Within PET-MAD-S 1.6 (machine-learned potential), CaIn in Pm-3m is found to have a conventional cell volume of 56.31 Å³, a number of atoms in the cell of 2 and a volume per atom of 28.16 Å³. Within r2SCAN+rVV10, Ag3SnCl8 in C222 is found to have a conventional cell volume of 591.6 Å³, a number of atoms in the cell of 24 and a volume per atom of 24.65 Å³. Within PBE, Hf5Si3 in P63/mcm is found to have a conventional cell volume of 297.1 Å³ and a number of formula units Z of 2. Within r²SCAN, Zn2WCu12 in C2/m is found to have a conventional cell volume of 365.3 Å³, a number of formula units Z of 2 and a volume per atom of 12.18 Å³.